Computed values

BaTiO3/Ba0.5Sr0.5TiO3 on Ba0.5Sr0.5TiO3(001) was studied in a dielectric-dependent hybrid + spin-orbit coupling, where its valence band offset (BaTiO3 relative to Ba0.5Sr0.5TiO3) equals 0.00498 eV, its calculated Eg(BaTiO3) equals 3.20 eV and its calculated Eg(Ba0.5Sr0.5TiO3) equals 3.29 eV.